We ran r²SCAN+rVV10 on a WC-type MoP(10-10)/olivine-type BeAl2O4(010) stack (remark: this method failed a lab check: work of separation) and found that its work of interfacial separation is 0.781 J m⁻².
We ran r²SCAN+rVV10 on a tetragonal Nb4O5(100)/tetragonal CuInSe2(110) stack (remark: this method failed a lab check: work of separation) and found that its work of interfacial separation is 1.90 J m⁻².
When a fcc Al(110)/hexagonal Nb3S4(10-10) stack is calculated with r²SCAN+rVV10, the work of interfacial separation is 1.54 J m⁻², the smallest cross-interface atomic separation is 2.35 angstrom and the work function difference (Al minus Nb3S4) is 0.431 eV.
We ran r²SCAN+rVV10 on an orthorhombic TlI(001)/monoclinic V2O5(001) stack and found that its work of interfacial separation is 0.30 J m⁻², its smallest cross-interface atomic separation is 2.63 angstrom and its potential step due to the interface dipole is -1.46 eV.
We ran r²SCAN+rVV10 on a cubic CdTe(110)/trigonal CdAs2O6(10-11) stack and found that its work of interfacial separation is 0.565 J m⁻², its smallest cross-interface atomic separation is 2.31 angstrom and its potential step due to the interface dipole is -0.538 eV.
When a trigonal PtSe2(0001)/trigonal CaMg2Sb2(0001) stack is calculated with r²SCAN+rVV10 (remark: this method failed a lab check: work of separation), the work of interfacial separation is 0.47 J m⁻².
We ran r²SCAN+rVV10 on an orthorhombic LaYO3(100)/hexagonal WSe2(0001) stack and found that its work of interfacial separation is 0.446 J m⁻², its smallest cross-interface atomic separation is 3.03 angstrom and its potential step due to the interface dipole is -0.00335 eV.
We ran r²SCAN+rVV10 on a hexagonal V2AlC(0001)/orthorhombic Ir3Si4(100) stack and found that its work of interfacial separation is 4.49 J m⁻², its smallest cross-interface atomic separation is 2.25 angstrom and its work function difference (V2AlC minus Ir3Si4) is 0.05 eV.
When a hexagonal Ti(0001)/orthorhombic Co2Si(001) stack, coincidence cell 4 is calculated with r²SCAN+rVV10, the work of interfacial separation is 4.91 J m⁻², the smallest cross-interface atomic separation is 2.17 angstrom and the work function difference (Ti minus Co2Si) is -0.0730 eV.
When a B2 TiRe(110)/hexagonal NbAu2(10-11) stack is calculated with r²SCAN+rVV10, the work of interfacial separation is 4.21 J m⁻², the smallest cross-interface atomic separation is 2.48 angstrom and the work function difference (TiRe minus NbAu2) is 0.00 eV.
When a tetragonal CaHCl(001)/PbFCl-type CaHBr(001) stack is calculated with r²SCAN+rVV10, the work of interfacial separation is 0.375 J m⁻², the smallest cross-interface atomic separation is 3.41 angstrom and the potential step due to the interface dipole is 0.286 eV.
We ran r²SCAN+rVV10 on a rhombohedral MoS2(0001)/orthorhombic MgSiN2(010) stack and found that its work of interfacial separation is 0.376 J m⁻², its smallest cross-interface atomic separation is 2.85 angstrom and its potential step due to the interface dipole is -0.00813 eV.